DFT results

| crystal | symmetry | case | functional | remark | result |
|---|---|---|---|---|---|
| lutetium oxybromide (LuOBr) | No. 129 | - | hybrid DFT (HSE06) | - | calculated least direct gap 5.49 eV |
| potassium cadmium trichloride (KCdCl₃) | No. 62 | - | DFT (r2SCAN) | - | net moment 0.00 μB/atom |
| CoMnO₄ | No. 109 | - | r2SCAN+U | the magnetic order is undecided | net moment 0.00 μB/atom |
| ZrOF₂·6H₂O | No. 10 | - | DFT (r2SCAN) | - | net moment 0.00 μB/atom |
| Li₃NNa | No. 160 | - | r2SCAN+rVV10 | - | volume 16.1 Å³/atom |
| Be₂Li₂SiTe₅ | No. 1 | - | DFT (r2SCAN) | - | volume 26.3 Å³/atom |
| BiO₄Tl₅ | No. 2 | - | DFT (r2SCAN) | - | volume 23.8 Å³/atom |
| F₅Mg₂Na | No. 65 | - | DFT (r2SCAN) | - | energy of formation -3.56 eV/atom |
| Cl₂Cu₃H₆HgO₆ | No. 166 | - | r2SCAN+rVV10 | - | energy of formation -0.91 eV/atom |
| marcasite-type ruthenium diarsenide | - | under biaxial strain of -2.25% in the (100) plane, other dimensions fixed | HSE06@PBE | - | calculated smallest direct gap 1.401 eV |
| F₄PdSr | No. 140 | - | DFT (r2SCAN) | - | share of the lattice thermal conductivity that is tunnelling between modes at 300 K by the Boltzmann equation in r2SCAN 5 %; ratio of the best direction's lattice thermal conductivity to the worst's at 300 K by the Boltzmann equation in r2SCAN 1.30; lattice thermal conductivity in its worst direction at 300 K by the Boltzmann equation in r2SCAN 4.87 W/(m K); mean width of the phonons, as a share of their frequency, in r2SCAN at 300 K 2.9 %; lattice thermal conductivity in its best direction at 300 K by the Boltzmann equation in r2SCAN 6.35 W/(m K); free path beyond which half of the heat is carried at 300 K by the Boltzmann equation in r2SCAN 37.8 nm |
| GeO₇Zr₃ | No. 160 | - | DFT (r2SCAN) | - | energy of formation -3.17 eV/atom |